{"formula": "tetragonal Pt2AuZn", "sg": "P4/mmm, tetragonal", "xc": "PET-MAD-S 1.6 (machine-learned potential)", "unit-cell volume [Å³]": 61.53, "number of formula units Z": 1}
{"formula": "monoclinic K2Lu2HfO6", "sg": "C2/m, monoclinic", "xc": "r2SCAN+rVV10", "unit cell volume (22 atoms) [Å³]": 350.7}
{"formula": "triclinic FeNb5O14", "sg": "P-1, triclinic", "xc": "r2SCAN", "cell volume V [Å³]": 1088, "number of atoms in the cell": 80}
{"formula": "AuAsTe", "sg": "P21/c", "xc": "PET-MAD-S 1.6 (machine-learned potential)", "unit cell volume [Å³]": 323.7, "number of formula units Z": 4}
{"formula": "hexagonal ZnTiO3", "xc": "PBEsol", "cell volume V (hexagonal axes) [Å³]": 307.9, "number of atoms in the cell": 30}
{"formula": "NaYSi2O6", "sg": "P21/c", "xc": "r2SCAN", "unit cell volume (Z = 4) [Å³]": 531.6}
{"formula": "monoclinic Cu2ZnGeTe4", "sg": "C2, monoclinic", "xc": "PBEsol", "unit cell volume (16 atoms) [Å³]": 426.1}
{"formula": "orthorhombic CS2", "sg": "Cmce, orthorhombic", "xc": "r2SCAN+rVV10", "volume of the conventional unit cell [Å³]": 302.9, "number of atoms in the cell": 12}
{"formula": "orthorhombic Hf3NbCN3", "sg": "Pmmm, orthorhombic", "xc": "HSEsol", "unit cell volume [Å³]": 90.53, "number of formula units Z": 1}
{"formula": "AgSeO4", "sg": "P-1", "xc": "PBEsol", "cell volume (Z = 2) [Å³]": 188.0, "volume per atom [Å³]": 15.67}
{"formula": "Ge3C", "sg": "P3m1", "xc": "GFN1-xTB (tight binding)", "unit cell volume [Å³]": 74.22, "number of atoms in the cell": 4}
{"formula": "hexagonal WRu5", "sg": "P-62m, hexagonal", "xc": "WC", "unit cell volume (6 atoms) [Å³]": 82.70}
{"formula": "tetragonal Mo2Ge", "sg": "P4/nmm, tetragonal", "xc": "vdW-DF2", "conventional cell volume (Z = 2) [Å³]": 102.5}
{"formula": "orthorhombic AuTe2Br", "sg": "Cmcm, orthorhombic", "xc": "r2SCAN+rVV10", "unit cell volume [Å³]": 460.8, "number of atoms in the cell": 16}
{"formula": "Ca4MgSi2N6", "sg": "C2/m", "xc": "r2SCAN", "conventional cell volume [Å³]": 351.3, "number of formula units Z": 2, "volume per atom [Å³]": 13.51}
{"formula": "In5As4Sb", "sg": "R3m", "xc": "GFN1-xTB (tight binding)", "cell volume (hexagonal axes) [Å³]": 881.9, "number of formula units Z": 3, "volume per atom [Å³]": 29.40}
{"formula": "orthorhombic MnPt5", "sg": "Cmmm, orthorhombic", "xc": "HSE06", "unit cell volume (Z = 2) [Å³]": 181.3, "volume per atom [Å³]": 15.10}
{"formula": "rutile-type ZrO2", "sg": "P42/mnm", "xc": "PBEsol", "cell volume V (6 atoms) [Å³]": 76.46, "volume per atom [Å³]": 12.74}
{"formula": "tetragonal Ni2GaSi", "sg": "P4/mmm, tetragonal", "xc": "r2SCAN", "unit-cell volume [Å³]": 45.59, "number of atoms in the cell": 4}
{"formula": "tetragonal Li2SnGeSe4", "sg": "I-42m, tetragonal", "xc": "HSE06", "volume of the conventional unit cell [Å³]": 371.7, "number of formula units Z": 2, "volume per atom [Å³]": 23.23}
{"formula": "BaHf20Se12", "sg": "P2/m", "xc": "r2SCAN", "unit cell volume [Å³]": 734.2, "number of atoms in the cell": 33}
{"formula": "monoclinic La2Y2PSbBi2", "sg": "P2/m, monoclinic", "xc": "PBEsol", "conventional cell volume [Å³]": 241.1, "number of atoms in the cell": 8}
{"formula": "monoclinic InCl3", "sg": "C2/m, monoclinic", "xc": "optB88-vdW", "volume of the unit cell [Å³]": 427.8, "number of formula units Z": 4}
{"formula": "monoclinic HgPuBr6", "sg": "C2/m, monoclinic", "xc": "r2SCAN+rVV10", "volume of the unit cell [Å³]": 520.3, "number of formula units Z": 2}
{"formula": "hexagonal MgAg5", "sg": "P-62m, hexagonal", "xc": "r2SCAN", "volume of the conventional unit cell (6 atoms) [Å³]": 104.4, "volume per atom [Å³]": 17.40}
{"formula": "cubic ScI2", "sg": "Fm-3m, cubic", "xc": "PET-OMat-S (machine-learned potential)", "unit cell volume [Å³]": 409.1, "number of atoms in the cell": 12}
{"formula": "tetragonal Sc5Rh4In", "sg": "P4/mmm, tetragonal", "xc": "r2SCAN", "unit cell volume (10 atoms) [Å³]": 177.2}
{"formula": "α-Ta5Si3", "xc": "OFR2", "volume of the unit cell (32 atoms) [Å³]": 499.8}
{"formula": "orthorhombic Hg4STe3", "sg": "Pmm2, orthorhombic", "xc": "PET-MAD-S 1.6 (machine-learned potential)", "volume of the conventional unit cell (8 atoms) [Å³]": 263.8}
{"formula": "orthorhombic Sc7Au2S2", "sg": "Imm2, orthorhombic", "xc": "r2SCAN", "unit cell volume [Å³]": 445.3, "number of formula units Z": 2, "volume per atom [Å³]": 20.24}
{"formula": "TlAl3P2Se2", "sg": "I-4m2", "xc": "rev-vdW-DF2", "unit cell volume [Å³]": 375.4, "number of atoms in the cell": 16, "volume per atom [Å³]": 23.46}
{"formula": "orthorhombic Sc3SeP2", "sg": "Immm, orthorhombic", "xc": "r2SCAN", "cell volume V [Å³]": 231.3, "number of atoms in the cell": 12, "volume per atom [Å³]": 19.27}